Computed values

Compound & Symmetry & Functional & Remark & net magnetisation per formula unit [μB] \\
\hline
Rh$_4$PdNi & Amm2, no. 38 & DFT (PBEsol) & another spin order may be lower & 0.61 \\